Computed values

GaAg2SbSe4 (space group I-4) | r²SCAN+rVV10 (remark: has imaginary modes; without LO-TO splitting) | top zone-centre optical mode: 228 cm-1
BeIn2Br4 (space group P21/m) | HSE06 | theoretical Eg (direct): 3.28 eV | theoretical band gap with SOC: 3.17 eV
NbTbBa2O6 (space group I4/m), valence-band holes | HSE06 | maximum power factor divided by relaxation time at 300 K: 36 ×10¹⁰ W/(m K² s) | maximum power factor divided by relaxation time at 600 K: 57 ×10¹⁰ W/(m K² s) | maximum power factor divided by relaxation time at 900 K: 69 ×10¹⁰ W/(m K² s)
C22H28N2O2S2 (space group C2) | HSE06 | theoretical band gap Eg: 4.22 eV
Ge2Ta2O12S (space group Cc) | r2SCAN | nearest-neighbour S–O distance: 1.45 Å | nearest-neighbour Ge–O distance: 1.72 Å | nearest-neighbour Ta–O distance: 1.86 Å
(110)-oriented AlZn2CuS4 surface (space group I-42m), top layer CuAlS2, then Zn2S2, from the bulk band edges | HSE06 | surface electron affinity: 3.22 eV
ScRhZn (space group P-62m) | r2SCAN | nearest-neighbour Rh–Zn distance: 2.60 Å | nearest-neighbour Sc–Rh distance: 2.77 Å
In2Y6CO (space group Fm-3m) | r2SCAN | heat of formation: -1.18 eV atom⁻¹